With r²SCAN, we obtain for AlHf3N (space group No. 63) a conventional cell volume of 332.4 Å³ and a number of atoms in the cell of 20.
With PBEsol, we obtain for Zn3Co2Fe (space group No. 65) a conventional cell volume of 141.5 Å³, a number of formula units Z of 2 and a volume per atom of 11.79 Å³.